Simulation summary

Calculations on Ir3Co [R-3m] with DFT (r2SCAN) yield a permittivity at 633 nm (ε1) of -25 and a permittivity at 633 nm (ε2) of 32.
With DFT (r2SCAN), we obtain for ZnCuZrHf [F-43m] a permittivity at 633 nm (ε1) of 1.7 and a permittivity at 633 nm (ε2) of 20.
Calculations on Nb4AgAu5 [P4/mmm] with DFT (r2SCAN) yield a permittivity at 633 nm (ε1) of -10 and a permittivity at 633 nm (ε2) of 18.
With DFT (r2SCAN), we obtain for YRh6Ge4 [P-6m2] a permittivity at 633 nm (ε1) of 0.77 and a permittivity at 633 nm (ε2) of 21.
Calculations on IrAgZn2 [P4/mmm] with DFT (r2SCAN) yield a permittivity at 633 nm (ε1) of 0.52 and a permittivity at 633 nm (ε2) of 16.
Calculations on SnSc3CN [P-3m1] with DFT (r2SCAN) yield a permittivity at 633 nm (ε1) of 0.91 and a permittivity at 633 nm (ε2) of 14.
Calculations on ordered Ta0.5Nb0.5Mo [Fm-3m] with DFT (r2SCAN) yield a permittivity at 633 nm (ε1) of -3.2 and a permittivity at 633 nm (ε2) of 18.
Calculations on Ir5Ta4Zr [P4/mmm] with DFT (r2SCAN) yield a permittivity at 633 nm (ε1) of 13 and a permittivity at 633 nm (ε2) of 16.
Calculations on ordered Pd3Ga0.5Al0.5 [P4/mmm] with DFT (r2SCAN) yield a permittivity at 633 nm (ε1) of -1.4 and a permittivity at 633 nm (ε2) of 34.
Calculations on ordered Hf0.5Zr0.5Ni3 [P63/mmc] with DFT (r2SCAN) yield a permittivity at 633 nm (ε1) of 13 and a permittivity at 633 nm (ε2) of 39.
Calculations on AlCuZr [P-62m] with DFT (r2SCAN) yield a permittivity at 633 nm (ε1) of 2.2 and a permittivity at 633 nm (ε2) of 24.
With DFT (r2SCAN), we obtain for AlInYLa [F-43m] a permittivity at 633 nm (ε1) of -5.0 and a permittivity at 633 nm (ε2) of 26.